According to r²SCAN, PdBiCsF$_{6}$ (Cm, No. 8) has a convex hull distance ΔE$_{hull}$ of 69 meV/atom, a cohesive energy (E$_{coh}$) of 3.65 eV/atom, a theoretical density of 5.19 g/cm3 and a formation energy with SOC of -2.221 eV/atom.
According to r2SCAN+rVV10, U$_{2}$Fr$_{2}$S$_{5}$ (Cmce, No. 64) has a convex hull distance ΔE$_{hull}$ of 0.0 meV/atom, a theoretical density of 7.08 g/cm3 and a formation energy with SOC of -1.726 eV/atom.
According to r2SCAN+rVV10, C$_{14}$H$_{14}$N$_{4}$O$_{6}$ (P$\bar{1}$, No. 2) has a convex hull distance ΔE$_{hull}$ of 429 meV/atom, a cohesive energy (E$_{coh}$) of 4.80 eV/atom and a theoretical density of 1.63 g/cm3.
At the r2SCAN+rVV10 level, Tl$_{2}$OsCl$_{6}$ (thallium hexachloroosmate) (I4/mmm, No. 139) shows a convex hull distance ΔE$_{hull}$ of 0.0 meV/atom, a cohesive energy (E$_{coh}$) of 3.36 eV/atom, a theoretical density of 5.93 g/cm3 and a formation energy with SOC of -0.962 eV/atom.
At the r2SCAN+rVV10 level, Tl2Ge2S5 (C2/c) shows a convex hull distance ΔE$_{hull}$ of 0.0 meV/atom, a cohesive energy (E$_{coh}$) of 3.62 eV/atom, a theoretical density of 5.06 g/cm3 and a formation energy with SOC of -0.451 eV/atom. As measured, Tl2Ge2S5 (monoclinic) has a density of 5.03 g/cm³ (X-ray density).
According to r2SCAN+rVV10, ScTl$_{2}$SbTe$_{4}$ (P2/m, No. 10) has a convex hull distance ΔE$_{hull}$ of 2 meV/atom, a cohesive energy (E$_{coh}$) of 3.38 eV/atom, a theoretical density of 6.96 g/cm3 and a formation energy with SOC of -0.623 eV/atom.
According to r2SCAN+rVV10, VNaK$_{2}$S$_{4}$ (Pmn2$_{1}$, No. 31) has a convex hull distance ΔE$_{hull}$ of 62 meV/atom, a cohesive energy (E$_{coh}$) of 3.81 eV/atom and a theoretical density of 2.06 g/cm3.
At the r2SCAN+rVV10 level, FrAgHfTe3 (P21/m) shows a convex hull distance ΔE$_{hull}$ of 0.0 meV/atom, a theoretical density of 7.16 g/cm3 and a formation energy with SOC of -0.902 eV/atom.